Crystal & Space group & Functional & Result \\
\hline
Sc$_{3}$RuGa$_{3}$Ge$_{2}$ & P$\bar{6}$2m & DFT-r2SCAN & ε″ (interband, 0.5 eV) 17; ε″ (interband, 0.75 eV) 21; ε″ (interband, 1 eV) 26; ε″ (interband, 1.25 eV) 17; ε″ (interband, 1.5 eV) 18; ε″ (interband, 2 eV) 19 \\
CaLa$_{2}$Sn$_{5}$ & Cmcm & DFT-r2SCAN & ε″ (interband, 3 eV) 16; ε″ (interband, 5 eV) 7.5 \\
MgTiAgAu & F$\bar{4}$3m & DFT-r2SCAN & ε″ (interband, 3 eV) 12; ε″ (interband, 5 eV) 16 \\
La$_{3}$Ni$_{3}$Sb$_{4}$ & I$\bar{4}$3d & DFT-r2SCAN & ε″ (interband, 3 eV) 13; ε″ (interband, 5 eV) 11 \\